First-principles data

* beta-Y2Si2O7 (space group C2/m), element: Y: a learned potential, harmonic, at constant volume, on a structure that the potential relaxed and DFT didn't lattice specific heat Cv at 298 K (harmonic phonons, ML potential) 185 J/(mol K)
* RuCeN₂ (space group P4/mmm, #123): a learned potential, harmonic, at constant volume, on a structure that the potential relaxed and DFT didn't lattice specific heat Cv at 298 K (harmonic phonons, ML potential) 80.8 J/(mol K)
* TaNaSe₂ (space group P6₃/mmc, #194), element: Ta: a learned potential, harmonic, at constant volume, on a structure that the potential relaxed and DFT didn't lattice specific heat Cv at 298 K (harmonic phonons, ML potential) 93.6 J/(mol K)
* NaBe4P3 (space group Amm2), element: Na: a learned potential, harmonic, at constant volume, on a structure that the potential relaxed and DFT didn't lattice specific heat Cv at 298 K (harmonic phonons, ML potential) 157.6 J/(mol K)
* LaRbO₂ (space group R3̄m, #166): PET-MAD, harmonic, at constant volume, on a structure that the potential relaxed and DFT didn't lattice specific heat Cv at 298 K (harmonic phonons, ML potential) 91.2 J/(mol K)
* Al₂Ni₂Er₃Si₂ (space group Amm2, #38): a learned potential, harmonic, at constant volume, on a structure that the potential relaxed and DFT didn't lattice specific heat Cv at 298 K (harmonic phonons, ML potential) 206.1 J/(mol K)
* TaMoRuSb (space group P4/nmm), element: Sb: a learned potential, harmonic, at constant volume, on a structure that the potential relaxed and DFT didn't lattice specific heat Cv at 298 K (harmonic phonons, ML potential) 94.8 J/(mol K)
* Fe₃MnB (space group Cmcm, #63): a learned potential, harmonic, at constant volume, on a structure that the potential relaxed and DFT didn't lattice specific heat Cv at 298 K (harmonic phonons, ML potential) 105.5 J/(mol K)
* lithium sodium sulfate (NaLiSO4) (space group P3̄, #147): a learned potential, harmonic, at constant volume, on a structure that the potential relaxed and DFT didn't lattice specific heat Cv at 298 K (harmonic phonons, ML potential) 116.2 J/(mol K)
* Ir₂MgGdH₄ (space group Amm2, #38), element: H: a learned potential, harmonic, at constant volume, on a structure that the potential relaxed and DFT didn't lattice specific heat Cv at 298 K (harmonic phonons, ML potential) 120.8 J/(mol K)
* Ni₃Ca₂F₁₂ (space group R3̄, #148): a learned potential, harmonic, at constant volume, on a structure that the potential relaxed and DFT didn't lattice specific heat Cv at 298 K (harmonic phonons, ML potential) 347 J/(mol K)
* copper disulfide (CuS2) (space group Pnnm, #58), element: Cu: a learned potential, harmonic, at constant volume, on a structure that the potential relaxed and DFT didn't lattice specific heat Cv at 298 K (harmonic phonons, ML potential) 67.5 J/(mol K)
* Na₂KB₃O₆ (space group P1̄, #2), element: Na: a learned potential, harmonic, at constant volume, on a structure that the potential relaxed and DFT didn't lattice specific heat Cv at 298 K (harmonic phonons, ML potential) 192 J/(mol K)
* thallium antimony telluride (TlSbTe2) (space group P1̄, #2): a learned potential, harmonic, at constant volume, on a structure that the potential relaxed and DFT didn't lattice specific heat Cv at 298 K (harmonic phonons, ML potential) 98.4 J/(mol K)
* Co₂NaP₂ (space group I4/mmm, #139): a learned potential, harmonic, at constant volume, on a structure that the potential relaxed and DFT didn't lattice specific heat Cv at 298 K (harmonic phonons, ML potential) 109.5 J/(mol K)
* PdK₂Se₄ (space group C2/m, #12), element: K: a learned potential, harmonic, at constant volume, on a structure that the potential relaxed and DFT didn't lattice specific heat Cv at 298 K (harmonic phonons, ML potential) 167.3 J/(mol K)
* AlBe₂AgS₄ (space group R3m, #160): a learned potential, harmonic, at constant volume, on a structure that the potential relaxed and DFT didn't lattice specific heat Cv at 298 K (harmonic phonons, ML potential) 160.0 J/(mol K)
* FeAsO4 (space group I41md): a learned potential, harmonic, at constant volume, on a structure that the potential relaxed and DFT didn't lattice specific heat Cv at 298 K (harmonic phonons, ML potential) 104.4 J/(mol K) [expt.: FeAsO4 (phase not stated): heat capacity 117.05 J/(mol K) (298 K)]
* Heusler AlHfPd₂ (space group Fm3̄m, #225): a learned potential, harmonic, at constant volume, on a structure that the potential relaxed and DFT didn't lattice specific heat Cv at 298 K (harmonic phonons, ML potential) 95.2 J/(mol K)
* RhTcSb₂ (space group P2₁/c, #14), element: Sb: a learned potential, harmonic, at constant volume, on a structure that the potential relaxed and DFT didn't lattice specific heat Cv at 298 K (harmonic phonons, ML potential) 94.8 J/(mol K)
* Li3Al3B4O12 (space group I-43d), element: Li: a learned potential, harmonic, at constant volume, on a structure that the potential relaxed and DFT didn't lattice specific heat Cv at 298 K (harmonic phonons, ML potential) 326 J/(mol K)
* B8 barium monoxide (BaO): a learned potential, harmonic, at constant volume, on a structure that the potential relaxed and DFT didn't lattice specific heat Cv at 298 K (harmonic phonons, ML potential) 46.0 J/(mol K) [expt.: BaO (Fm-3m): heat capacity 47.78 J/(mol K)]
* lead(II) sulfide (PbS) (space group Pnma, #62): a learned potential, harmonic, at constant volume, on a structure that the potential relaxed and DFT didn't lattice specific heat Cv at 298 K (harmonic phonons, ML potential) 47.8 J/(mol K) [expt.: PbS (galena, Fm-3m): heat capacity 50.2 J/(mol K) (282 K)]
* Ag₂KP₄ (space group I4/mmm, #139), element: K: a learned potential, harmonic, at constant volume, on a structure that the potential relaxed and DFT didn't lattice specific heat Cv at 298 K (harmonic phonons, ML potential) 156.8 J/(mol K)
* Pb₂OsZr₆ (space group P6̄2m, #189), element: Os: a learned potential, harmonic, at constant volume, on a structure that the potential relaxed and DFT didn't lattice specific heat Cv at 298 K (harmonic phonons, ML potential) 216.9 J/(mol K)
* LiCoAs (space group P4/nmm): a learned potential, harmonic, at constant volume, on a structure that the potential relaxed and DFT didn't lattice specific heat Cv at 298 K (harmonic phonons, ML potential) 66.6 J/(mol K)
* IrSbS (space group Pmn2₁, #31), element: Sb: a learned potential, harmonic, at constant volume, on a structure that the potential relaxed and DFT didn't lattice specific heat Cv at 298 K (harmonic phonons, ML potential) 67.5 J/(mol K)
* RbIBr2 (space group C2/m): a learned potential, harmonic, at constant volume, on a structure that the potential relaxed and DFT didn't lattice specific heat Cv at 298 K (harmonic phonons, ML potential) 98.0 J/(mol K)
* TiPbBa₂O₆ (space group P1, #1): a learned potential, harmonic, at constant volume, on a structure that the potential relaxed and DFT didn't lattice specific heat Cv at 298 K (harmonic phonons, ML potential) 207 J/(mol K)
* Pd₂As (space group P6̄2m, #189): a learned potential, harmonic, at constant volume, on a structure that the potential relaxed and DFT didn't lattice specific heat Cv at 298 K (harmonic phonons, ML potential) 72.0 J/(mol K)
* Al₂Ca₃Ge₄O₁₄ (space group C2, #5): a learned potential, harmonic, at constant volume, on a structure that the potential relaxed and DFT didn't lattice specific heat Cv at 298 K (harmonic phonons, ML potential) 405 J/(mol K)
* Nb₂TiGe₂ (space group P4/mbm, #127), element: Ge: a learned potential, harmonic, at constant volume, on a structure that the potential relaxed and DFT didn't lattice specific heat Cv at 298 K (harmonic phonons, ML potential) 114.0 J/(mol K)